First-principles data

formula; space group; method; remark; result
LiZr2GaAl4; P4/mmm; PBEsol; -; "unit cell volume 133.8 Å³; number of atoms in the cell 8; volume per atom 16.72 Å³"
Ti2NbVPt12; I4/mmm; mBEEF; doubtful: the cell isn't fully relaxed; "conventional cell volume 469.1 Å³; number of formula units Z 2"
L21 HfPd2In; -; LDA; -; conventional cell volume (16 atoms) 267.2 Å³
L12 Pt3Pb; Pm-3m; r2SCAN; -; cell volume (4 atoms) 68.79 Å³
Hf3CdHg2Ga6; C2/m; PET-MAD-S 1.6 (machine-learned potential); -; "unit cell volume (Z = 2) 433.0 Å³; volume per atom 18.04 Å³"
Cu2Zn(PO4)(OH)3·2H2O; P21/c; r²SCAN+U; -; "conventional cell volume 724.8 Å³; number of formula units Z 4; volume per atom 9.060 Å³"
Au; Im-3m; PBE; -; "conventional cell volume 36.07 Å³; number of atoms in the cell 2; volume per atom 18.04 Å³"
B2 RuAl; Pm-3m; MACE-MPA-0 (machine-learned potential); -; volume of the unit cell (2 atoms) 27.25 Å³